First-principles data

trigonal Ga$_{3}$Ni$_{4}$Co$_{2}$Nb$_{3}$ (space group P$\bar{3}$m1, #164) was studied in GGA-PBE, where its net moment equals 0.18 μB per atom.
cubic Pd$_{2}$ScY (space group Fm$\bar{3}$m, #225) was studied in r²SCAN, where its net moment equals 0.00 μB per atom.
alpha-GaO(OH) (space group Pnma) was studied in r²SCAN, where its net moment equals 0.00 μB per atom.
tetragonal Ga$_{3}$TlCu (space group P4/nmm, #129) was studied in r²SCAN, where its net moment equals 0.00 μB per atom.
Within r²SCAN, LiPt3BeZn (space group P3m1) is found to have a net moment of 0.00 μB per atom.
hexagonal ScRbSe$_{2}$ (space group P6$_{3}$/mmc, #194) was studied in r²SCAN+rVV10, where its net moment equals 0.00 μB per atom.
Within optB86b-vdW, hexagonal PtPdLi$_{4}$ (space group P6/mmm, #191) is found to have a net moment of 0.00 μB per atom.
hexagonal V$_{2}$Rb$_{3}$Br$_{9}$ (space group P6$_{3}$/mmc, #194) was studied in r²SCAN+U+rVV10 (remark: the magnetic order is undecided), where its net moment equals 0.29 μB per atom.
Within r²SCAN, orthorhombic BiHgCa$_{2}$As (space group Cmc2$_{1}$, #36) is found to have a net moment of 0.00 μB per atom.
KFeNiP2 (space group P4/nmm) was studied in r²SCAN, where its net moment equals 0.00 μB per atom.
Within r²SCAN+rVV10, rhombohedral CaBaTe$_{2}$S$_{6}$ (space group R3, #146) is found to have a net moment of 0.00 μB per atom.
MgBP3O10 (space group C2) was studied in HSE, where its net moment equals 0.00 μB per atom.
Within r²SCAN+rVV10, orthorhombic CdSr$_{2}$As$_{2}$ (space group Cmc2$_{1}$, #36) is found to have a net moment of 0.00 μB per atom.
Within r²SCAN+rVV10, the orthorhombic Co$_{3}$B(001) surface (space group Pnma, #62) (thickness t = 10.9 Å) is found to have a net moment of 1.08 μB per atom.
Within r²SCAN, MnU2O2Se3 (space group I4/mmm) is found to have a net moment of 1.12 μB per atom.
Within SCAN, rhombohedral MoV$_{3}$O$_{6}$ (space group R3, #146) is found to have a net moment of 0.61 μB per atom.
triclinic AlCaBO$_{4}$ (space group P1, #1) was studied in r²SCAN, where its net moment equals 0.00 μB per atom.
orthorhombic Hf$_{3}$YN$_{4}$ (space group Cmmm, #65) was studied in r²SCAN, where its net moment equals 0.00 μB per atom.
Within r²SCAN+D4, orthorhombic LiAuO$_{2}$H$_{2}$ (space group Ibam, #72) is found to have a net moment of 0.00 μB per atom.
Within r²SCAN, tetragonal Cu$_{2}$LaSrO$_{6}$ (space group P4/mmm, #123) is found to have a net moment of 0.00 μB per atom.
Within r²SCAN+rVV10, orthorhombic EuCN$_{2}$ (space group Pnnm, #58) is found to have a net moment of 1.75 μB per atom.
Within GGA-PBE, CsZnAlTe3 (space group C2221) is found to have a net moment of 0.00 μB per atom.
orthorhombic Pd$_{2}$Ni$_{5}$Y$_{12}$ (space group Imm2, #44) was studied in r²SCAN, where its net moment equals 0.18 μB per atom.
rhombohedral OsMg$_{5}$P$_{2}$H$_{6}$ (space group R$\bar{3}$m, #166) was studied in r²SCAN, where its net moment equals 0.00 μB per atom.
Within r²SCAN+rVV10, hexagonal ReKN$_{2}$ (space group P6$_{3}$/mmc, #194) is found to have a net moment of 0.00 μB per atom.
Within r²SCAN, hexagonal NiSr$_{7}$Ge (space group P$\bar{6}$m2, #187) is found to have a net moment of 0.10 μB per atom.
CeNH (space group R-3m) was studied in r²SCAN+rVV10, where its net moment equals 0.00 μB per atom.
Within r²SCAN, Th3Sn (space group Pm-3m) is found to have a net moment of 0.00 μB per atom.
Within r²SCAN, tetragonal ThCuNTe (space group P4/nmm, #129) is found to have a net moment of 0.00 μB per atom.
hexagonal CdNa$_{6}$Se$_{4}$ (space group P6$_{3}$mc, #186) was studied in HSEsol, where its net moment equals 0.00 μB per atom.
orthorhombic BH (space group Fmmm, #69) was studied in r²SCAN, where its net moment equals 0.00 μB per atom.
Within r²SCAN+rVV10, tetragonal PdCoCs$_{2}$F$_{6}$ (space group I4/mmm, #139) is found to have a net moment of 0.10 μB per atom.